Simulation summary

Calculations on an oxygen vacancy in Al2CaO6Si (#9) (4a position with (x, y, z) = (0.37, 0.22, 0.08)) with DD-RSH-CAM (remark: further charges may be stable) yield a (2+/1+) charge transition level above the VBM of 5.50 eV, a (2+/1+) charge transition level below the CBM of 3.21 eV, a (1+/0) charge transition level above the VBM of 5.50 eV and a (1+/0) charge transition level below the CBM of 3.21 eV. Calculations on Cd4CsFe5S12 (#1) with r2SCAN yield a density of 3.91 g/cm³, an energy relative to competing phases of 62 meV per atom and an energy of cohesion of 3.59 eV per atom. With r2SCAN, we obtain for CuF5Sc (#15) (300 K) a single-grain lattice thermal conductivity κl (a axis, 100 nm grain) of 4.5 W/mK, a κL along b in a single 100 nm grain of 1.9 W/mK and an intragrain lattice thermal conductivity along c for a grain size of 100 nm of 3.8 W/mK. Calculations on Ge6Ni6V (#191) with PBEsol yield a K0 of 170 GPa.